F on O's site in Sr2AlNbO6 [Fm-3m] was studied in DFT-HSE06 (remark: further charges may be stable), where its transition level above valence band (+1/0) equals 3.96 eV and its transition level below conduction band (+1/0) equals 0.56 eV.
Within r2SCAN+rVV10, a neutral vacancy on the selenium sublattice (V$_{\mathrm{Se}}$) in orthorhombic antimony(III) selenide (Se-rich limit) is found to have a formation energy of 1.7 eV.
RhAuAl$_{2}$ [#8] was studied in DFT-r2SCAN, where its field gradient Vzz (Rh) equals 2.09 ×10²¹ V/m² and its field gradient's asymmetry (Rh) equals 0.26.
Within r2SCAN+rVV10, BeO(0001)A [P6$_{3}$mc] deposited on Al$_{2}$O$_{3}$(01-12) [R-3c] is found to have a work of separation of 1.83 J/m², a shortest distance across of 1.68 Å and an interface dipole of -1.12 eV.
Within r2SCAN+rVV10 and r2SCAN, InGaTe$_{3}$ [#9] is found to have a strongest Raman line of 107 cm-1, a strongest Raman line percent of area of 55, a strongest Raman line efficiency of 27000 ×10⁻⁹ per cm per sr, a total Raman efficiency of 49000 ×10⁻⁹ per cm per sr and a mean electronic permittivity of 9.61.
YbIr$_{6}$Si$_{4}$ [#187] was studied in DFT-r2SCAN, where its plasma frequency equals 2.22 eV, its rms Fermi velocity equals 1.83 ×10⁵ m/s, its resistivity times mean free path equals 24.3 ×10⁻¹⁶ Ω m², its lowest plasma frequency equals 1.84 eV, its highest plasma frequency equals 2.82 eV and its resistivity times mean free path along best axis equals 15.3 ×10⁻¹⁶ Ω m².
YInRh$_{2}$O$_{6}$ [#26] was studied in revTPSS, where its density equals 7.48 g/cm³.
inverse spinel CuGa2O4 [Imma] (at 300 K) was studied in DFT-r2SCAN, where its lattice thermal conductivity (a) equals 26 W/(m K), its lattice thermal conductivity (b) equals 26 W/(m K) and its lattice thermal conductivity (c) equals 17 W/(m K).